DFT results

crystal & space group & system & functional & result \\
\hline
In (101) deposited on SrHfO3 (001) (orthorhombic perovskite type) & - & - & r2SCAN+rVV10 with HSE06 band edges & electron injection barrier 1.86 eV \\
CuNiF4 & Pc & - & r2SCAN+U & computed direct band gap 1.37 eV \\
BaSn2 & P-3m1 & (0001) surface & DFT-r2SCAN & surface energy γ 0.67 J m-2 \\
Sr5Fe3F19 & Cc & - & r2SCAN+U shifted to the HSE06 gap & static index of refraction (electronic only) 1.52; ε_inf 2.31; index of refraction at 589 nm 1.53; long-wavelength Δn 0.021; double refraction for 589 nm light 0.022; Abbe no. 59 \\